Computed values

At the hybrid DFT (HSE06) level, NaBGeO4 in I-4 shows a volume of the conventional unit cell (Z = 2) of 160.3 Å³.
At the r2SCAN+rVV10 level, BaHfSe$_3$ in C2/c, no. 15 shows a volume of the conventional unit cell of 564.8 Å³ and a number of atoms in the cell of 20.